Ni8P(101) surface [I4/mmm], t_film = 9.4 Å
functional: PBEsol+DMFT
electronic specific heat coefficient: 94.68 mJ/(mol K²)

Y8FeSb3Te3Se [R-3m]
functional: PBEsol+DMFT
electronic specific heat coefficient: 25.86 mJ/(mol K²)

TiRhCu2 [I4/mmm], -3% uniaxial deformation along [100]
functional: PBEsol+DMFT
electronic specific heat coefficient: 4.108 mJ/(mol K²)

YTi2N3 [P-3m1], on the lattice of YZr2N3
functional: PBEsol+DMFT
electronic specific heat coefficient: 7.770 mJ/(mol K²)